With MACE-MPA-0 (machine-learned potential), we obtain for tetragonal TiZrCu2 (P4mm) a unit cell volume of 64.05 Å³ and a number of formula units Z of 1. Calculations on rock-salt ZnO (Fm-3m) with PBE+D3(BJ) yield a unit cell volume of 79.63 Å³ and a number of formula units Z of 4. Calculations on TcCCl7 (P21/c) with r²SCAN+rVV10 yield a unit cell volume of 858.2 Å³ and a number of atoms in the cell of 36. Calculations on cubic K2NaAs (F-43m) with DFT-LDA yield a cell volume V of 423.5 Å³ and a number of formula units Z of 4. With r2SCAN meta-GGA, we obtain for tetragonal Ac4Pd11Cu (I4/mmm) a unit cell volume (Z = 2) of 627.8 Å³. With PET-OMAD-S+D3(BJ) (machine-learned potential), we obtain for trigonal Ga4Te2SeS (P3m1) a conventional cell volume of 196.4 Å³ and a number of formula units Z of 1. With r²SCAN+rVV10, we obtain for simple cubic Bi (Pm-3m) a conventional cell volume of 34.03 Å³, a number of atoms in the cell of 1 and a volume per atom of 34.03 Å³. With r2SCAN meta-GGA, we obtain for hexagonal Y3NiIr2Al3 (P-62m) a unit cell volume of 167.3 Å³ and a number of formula units Z of 1. Calculations on trigonal Ba2PbBr3I3 (P3) with PET-OMAD-S (machine-learned potential) yield a unit-cell volume (Z = 2) of 613.0 Å³ and a volume per atom of 34.05 Å³. With HSE06 hybrid DFT, we obtain for cubic Ni2Au (Fd-3m) a unit cell volume of 304.1 Å³ and a number of formula units Z of 8. Calculations on rhombohedral In3Ga2P3Sb2 (R3m) with DFT (PBEsol) yield a volume of the unit cell (hexagonal axes) of 798.8 Å³ and a number of atoms in the cell of 30. Calculations on cubic HfPdAgAl (F-43m) with PBEsol+SOC yield a cell volume V of 265.0 Å³ and a number of formula units Z of 4.